First-principles data

tetragonal Mg3PN in P4/mbm, no. 127 was studied in r2SCAN+SOC, where its undoped Seebeck coefficient (c, 900 K) equals -843 μV/K.

Within r2SCAN+SOC, orthorhombic HfPtSi in Pnma, no. 62 (remark: The undoped crystal's own electrons and holes change the coefficient by 10 μV/K or more up to 10²⁰ per cm³ at 300 K, up to 10²¹ at 600 K and up to 10²¹ at 900 K, and the second set's often at heavier doping and lower temperature too. Those values, of which some even have their sign reversed, hang on the overlap, and on giving electrons and holes the same relaxation time. HSE06 gives these bands no gap) is found to have a undoped Seebeck coefficient (c, 300 K) of -12 μV/K, a undoped Seebeck coefficient (c, 600 K) of -25 μV/K and a undoped Seebeck coefficient (c, 900 K) of -43 μV/K.